DFT results

## Ba<sub>3</sub>YAs<sub>3</sub> (space group P2<sub>1</sub>/c, No. 14)
r2SCAN+rVV10 results
volume: 37 Å³ per atom

## ScAsO<sub>3</sub> (space group R3m, No. 160), calculated at 300 K
r²SCAN results
frequency below which heat is carried in 100 nm grains (50%): 81 cm-1
frequency below which heat is carried in 100 nm grains (90%): 144 cm-1

## La<sub>3</sub>Ni<sub>2</sub>Pt<sub>7</sub> (space group R-3m, No. 166)
r²SCAN results
field gradient Vzz (Ni): 1.55 ×10²¹ V/m²
field gradient's asymmetry (Ni): 0.00
quadrupole coupling size (Ni): 6.08 MHz
highest NQR line (Ni): 3.04 MHz

## Er<sub>5</sub>Tl<sub>3</sub> (space group I4/mcm, No. 140)
r²SCAN results
remark: 4f levels left out
calculated band gap: 0.0 eV

## La<sub>4</sub>Zn<sub>5</sub>Ge<sub>6</sub> (space group Cmc2<sub>1</sub>, No. 36)
r²SCAN results
states at the Fermi level: 0.096 per eV per atom

## VW<sub>7</sub> (space group P4/mmm, No. 123)
HSE results
remark: without LO-TO splitting
highest zone-center phonon: 300 cm⁻¹

## Mn<sub>3</sub>CrSn<sub>2</sub>(PO<sub>4</sub>)<sub>6</sub> (space group P1, No. 1)
r2SCAN+U shifted to the HSE06 gap results
calculated onset above band gap: 0.01 eV
onset of direct absorption at 10 per μm: 1.69 eV
efficiency of an ideal solar cell 0.5 μm thick by direct absorption: 20.7 %

## Hf2Mo3Al4 (space group Fmmm)
r²SCAN results
plasma frequency: 4.00 eV
rms Fermi velocity: 4.40 ×10⁵ m/s
resistivity times mean free path: 14.9 ×10⁻¹⁶ Ω m²
lowest plasma frequency: 3.56 eV
highest plasma frequency: 4.40 eV
resistivity times mean free path along best axis: 12.4 ×10⁻¹⁶ Ω m²

## ZnMoN2 (space group P63/mmc)
TASK results
electron effective mass: 0.55 electron masses

## ZrH/GaN(000-1) interface
r2SCAN with HSE06 band edges results
remark: this method failed its lab check
electron barrier: 1.17 eV
hole barrier: 1.98 eV

## Na2CeSbSe4 (space group P2/m)
HSE results
calculated least direct gap: 1.97 eV

## ordered RbZnAs<sub>0.5</sub>P<sub>0.5</sub> (space group P-6m2, No. 187), 1/1 superlattice
r²SCAN results
hole mass (harmonic mean over directions): 0.168 m_e
shear modulus (Hill average): 26.73 GPa
Young's modulus (Hill average): 64.99 GPa
highest zone-centre vibration of the computed cell: 287.4 cm⁻¹
Poisson's ratio (Hill average): 0.216
longitudinal speed of sound in a polycrystal: 4.212 km/s

## Rb<sub>3</sub>ZnH<sub>5</sub> (space group I4/mcm, No. 140), Sb on the Zn site, sublattice concentration 1/4
HSE results
remark: doubtful
calculated widest gap near the Fermi level: 1.357 eV

## BaAg<sub>2</sub>SiTe<sub>3</sub>Se (space group P1, No. 1), holes
HSE06 with spin–orbit coupling results
highest power factor over relaxation time (300 K): 2.4 ×10¹⁰ W/(m K² s)
highest power factor over relaxation time (600 K): 6.5 ×10¹⁰ W/(m K² s)
highest power factor over relaxation time (900 K): 12 ×10¹⁰ W/(m K² s)

## B2 RuGa
r²SCAN results
colour CIELAB (L*): 63
colour CIELAB (a*): -3
colour CIELAB (b*): -16
colour CIELAB (C*): 17

## Ba<sub>2</sub>Bi<sub>2</sub>O<sub>5</sub> (space group P2<sub>1</sub>/c, No. 14), calculated at 300 K
r²SCAN results
lattice thermal conductivity: 1.3 W/(m K)
isotopically pure lattice thermal conductivity: 1.3 W/(m K)
lattice thermal conductivity in 100 nm grains: 1.2 W/(m K)
lattice thermal diffusivity: 0.67 mm²/s
isochoric heat capacity: 1.93 MJ/(m³ K)
heat capacity weighted anharmonic linewidth percent of frequency: 6.4